First-principles data

With r²SCAN, we obtain for Cu1 In8 Mg2 (space group No. 123) a lightness (L*) of 95, a CIE a* of 0.00, a CIELAB b* (+ yellow, − blue) of 0.00 and a CIE 1976 a,b chroma of 0.00.
With r²SCAN, we obtain for Sb1 Sn5 Y8 (space group No. 82) a DOS at the Fermi level (SOC included) of 0.67 per eV per atom.
With r²SCAN+rVV10, we obtain for Ba2 Sb1 (space group No. 139) (remark: without LO-TO splitting) a highest phonon wavenumber at q = 0 (without LO–TO splitting) of 109 1/cm.
With r²SCAN+rVV10, we obtain for C₁₆H₂₄Cl₄N₂Pd (space group No. 5) a density-of-states mass of conduction electrons of 8.2 m_0, an effective density of states in the conduction band at room temperature of 5.9e+20 per cm³, an energy separation between the two lowest conduction bands of 1.62 eV, an effective hole mass of 8.3 m_0, a m_dh* of 16 m_0 and a N_v at room temperature of 1.5e+21 per cm³.
With r²SCAN, we obtain for ordered LiSrAs₀.₅P₀.₅ (space group No. 187) an atomic volume of 23.0 A^3/atom.
With r²SCAN with HSE06 band edges, we obtain for Co on Zn's site in Cu6Zn3As4S12 (space group R3) (remark: further charges may be stable) a zero-phonon line (ZPL) for hole capture at q = -1 of 0.98 eV, a d_FC (hole capture, initial charge state -1) of 0.14 eV, a mean phonon energy of the q → q + 1 hole-capture transition with q = -1 of 27 meV and a photoluminescence peak energy for radiative recombination of a valence-band hole with the defect in charge state -1 of 0.84 eV.
Calculations on La2 Si2 Y1(0 0 1) (space group No. 127) (YSi₂-terminated, with 2 La beneath) with r²SCAN yield a work function φ of 3.35 eV.
Calculations on Cd1 Pb1 Se4 Zn2(1 0 0) (space group No. 82) (thickness t = 12.2 Å) with vdW-DF2 (remark: doubtful: the cells may differ in a second way, such as a distortion that only some of them made, so their differences needn't come from the stated change) yield a surface ionization energy of 5.53 eV.
With r²SCAN+U, we obtain for Co1 Fe1 O3 (space group No. 62) a magnetic moment per atom of 0.00 μB/atom.
With r²SCAN, we obtain for C2 Ta1 Zr1 (space group No. 141) a photon-energy span of the hyperbolic band of 0.00 eV, a chroma C* of 11, a lightness L* of 57.7, a color coordinate a* of 3, a b* of -10 and a minimum principal-axis plasma energy ħω_p,min of 5.58 eV.
With r²SCAN+U, we obtain for Fe1 O7 P2 (space group No. 9) a hole effective mass along a direction 2° from [101] of 3.5 m_0, a hole eff. mass (b direction) of 11 m_0 and a hole effective mass along a direction 17° from [101̄] of 35 m_0.
Calculations on SrAu2Al5 (space group Immm) with PBEsol + spin-orbit coupling yield a superconducting energy gap of 0.019 meV, a London penetration depth λ_L of 50 nm, a coherence length in the superconducting state of 5800 nm, an electronic heat capacity coefficient renormalised by electron-phonon coupling of 7.6 mJ/(K² mol of formula units), an electronic density of states N(E_F) for both spin directions of 0.29 per eV per atom and a free-carrier plasma frequency of 4.6 eV.